| Compound | Symmetry | Functional | Remark | Result |
|---|---|---|---|---|
| Mg2GeO4 | Fd-3m | rigid-ion Morse (force field) | - | unit cell volume 580.6 Å³; number of atoms in the cell 56 |
| Ga10 Sc11 | I4/mmm, #139 | r2SCAN | - | unit cell volume 1651 Å³; number of atoms in the cell 84 |
| Cl4 Cs1 Tl3 | Cmmm, #65 | r2SCAN+rVV10 | - | unit-cell volume 549.9 Å³; number of formula units Z 2 |
| Al5 Co2 Ni2 Ru1 | P4mm, #99 | PBEsol | - | volume of the unit cell (10 atoms) 118.8 Å³ |
| Ni1 Pd1 Zn10 | C2/m, #12 | PBEsol | - | conventional cell volume 319.1 Å³; number of atoms in the cell 24 |
| C11H15LaO10 | P-1, #2 | r2SCAN+rVV10 | - | conventional cell volume 703.0 Å³; number of formula units Z 2 |
| Zr4Ti3Al5V4 | I4mm | PBEsol | - | volume of the unit cell 533.1 Å³; number of formula units Z 2 |
| Al1 Ca1 La1 Pt1 | R3m, #160 | r2SCAN | - | volume of the unit cell (hexagonal axes, Z = 3) 374.3 Å³ |
| Ge1 Ta1 | F-43m, #216 | PBEsol | - | unit cell volume 193.1 Å³; number of formula units Z 4 |
| RhAs2 | P21/c | r2SCAN+rVV10 | - | cell volume (12 atoms) 207.6 Å³ |
| K1 Se4 Ta1 Tl2 | I-42m, #121 | GAM | - | volume of the unit cell 567.4 Å³; number of atoms in the cell 16 |
| B1 C1 Ca4 Co4 Si2 | C2/m, #12 | r2SCAN | - | unit-cell volume (Z = 2) 414.6 Å³ |
| Cr1 F6 Sr1 | R-3, #148 | PET-OMat-S (machine-learned potential) | doubtful: it relaxed to a cell whose proportions differ from the given one's by over 8% | unit-cell volume (hexagonal axes) 433.9 Å³; number of atoms in the cell 24; volume per atom 18.08 Å³ |
| Br7 Se1 Ti3 | P3, #143 | r2SCAN+U+rVV10 | - | conventional cell volume 297.3 Å³; number of atoms in the cell 11; volume per atom 27.03 Å³ |
| CaO2 | Pa-3 | TM | - | unit cell volume 159.9 Å³; number of formula units Z 4; volume per atom 13.32 Å³ |
| hcp In | - | PBEsol | - | volume of the conventional unit cell 51.61 Å³; number of atoms in the cell 2 |